DFT results

crystal; space group; theory; result
V3O7; C2/c; r2SCAN+U; "elastic tensor component C44 54.9 GPa; elastic tensor component C55 33.7 GPa; elastic tensor component C66 47.1 GPa; elastic tensor component C15 -9.7 GPa; elastic tensor component C25 -20.8 GPa; elastic tensor component C35 -19.9 GPa"
Ag3Pd5; Fmmm; r²SCAN; "elastic tensor component C44 68.2 GPa; elastic tensor component C55 24.6 GPa; elastic tensor component C66 68.1 GPa"